Calculated properties

At the r²SCAN+rVV10 level, YRh₂(100) (Fd3̄m) with a NbP(001) (I4₁md) overlayer shows a shortest interatomic distance across the interface of 2.43 Å.